First-principles data

Y2ZnO4 in C2/m by r2SCAN (remark: without LO-TO splitting) → highest phonon wavenumber at q = 0 (without LO–TO splitting) 699 cm^-1
Ta4Nb3Fe in P4/mmm by r2SCAN → interband contribution to ε2 at 0.5 eV 103, interband contribution to ε2 at 0.75 eV 50, interband contribution to ε2 at 1 eV 34, interband contribution to ε2 at 1.25 eV 29, interband contribution to ε2 at 1.5 eV 24, interband contribution to ε2 at 2 eV 18
GdRe4Si2 in Pnnm by r2SCAN → Gd-site Vzz -4.87 ×10²¹ V/m², EFG asymmetry (Gd) 0.95, modulus of the gadolinium nuclear quadrupole coupling e²Qq/h 150 MHz, highest-frequency Gd NQR line 85.4 MHz, Si-site Vzz 2.20 ×10²¹ V/m², EFG asymmetry (Si) 0.54
Sr4Te3S in Pm-3m by PBEsol → volume 34.0 Å³ per atom
Ba3Ti4Ta4O21 in C2/c by r2SCAN → B/G 1.78, speed of longitudinal sound waves 6.35 km s⁻¹, transverse elastic wave velocity vt 3.60 km s⁻¹, mean sound speed 4.00 km s⁻¹, Debye temperature θD 506 K, minimum lattice thermal conductivity κ_min 1.4 W/m-K
Rb4BaPu3O12 in Im-3m by HSE06 → calculated band-gap energy 1.93 eV
Ga3Rh5O12 in R3 by r2SCAN → calculated density 7.41 g/cm^3, decomposition energy (negative if stable) 33 meV per atom, cohesive energy 4.81 eV atom⁻¹
HoNiC2 in Amm2 by r2SCAN → hyperbolic bandwidth 0.70 eV, average interband dielectric loss factor ε″ over the 800–2500 nm band 6.2
Sr2Pd3Ga in P63/mmc by r2SCAN → reflectivity at 450 nm 50 %, reflectivity at 550 nm 47 %, reflectivity at 633 nm 56 %, reflectivity at 650 nm 58 %
Na4Cr3NpS8 in R-3m by r2SCAN → Cr-site Vzz -1.16 ×10²¹ V/m², EFG asymmetry (Cr) 0.63, modulus of the chromium nuclear quadrupole coupling e²Qq/h 4.22 MHz, highest-frequency Cr NQR line 2.25 MHz
RbSrGaF6 in P312 by r2SCAN shifted to the HSE06 gap → n(0) 1.37, high-frequency dielectric constant 1.89, refractive index n (λ = 589 nm) 1.38, optical anisotropy Δn in the long-wavelength limit 0.016, 589 nm birefringence 0.017, Abbe number (νd) 100
CsH2I in Pmmn, +2.4% biaxial strain in the (001) plane by PBEsol → softest optical mode frequency at q = 0 (negative if unstable) -119.9 cm^-1, mean electronic dielectric constant ε∞ 2.883, polarization-averaged long-wavelength refractive index 1.698
YAm2O6 in Immm by r2SCAN → plasma frequency 1.73 eV, root-mean-square Fermi velocity 1.83 ×10⁵ m/s, λ × ρ0 32.2 ×10⁻¹⁶ Ω m², lowest Drude plasma frequency 1.57 eV, plasma frequency along the direction where it is highest 1.99 eV, resistivity × MFP along the best axis 27.1 ×10⁻¹⁶ Ω m²
UZrRh6 in P4/mmm by r2SCAN → Zr-site Vzz -0.21 ×10²¹ V/m², EFG asymmetry (Zr) 0.00, modulus of the zirconium nuclear quadrupole coupling e²Qq/h 0.887 MHz, highest-frequency Zr NQR line 0.266 MHz
sodium monophosphide in P2_12_12_1, Si_P defect, site 4a: 0.15 0.18 0.12 by r2SCAN with HSE06 band edges → zero-phonon line energy E_ZPL for capture of an electron by the defect with charge 0 0.88 eV, lattice relaxation energy for electron capture by the 0 charge state 0.23 eV, average vibrational quantum for electron capture by a centre of charge 0 26 meV, lower limit of the Huang-Rhys parameter for electron capture at q = 0 8.7, classical barrier for nonradiative electron capture in the 0 charge state 0.47 eV, luminescence band maximum for radiative capture of an electron by the defect with charge 0 0.65 eV
Si5Ge3 in Cm by r2SCAN → highest Γ-point phonon frequency of the simulation cell 482.2 cm^-1, mixing enthalpy (reference states: Si and Ge, both in space group P63/mmc) 10.54 meV per atom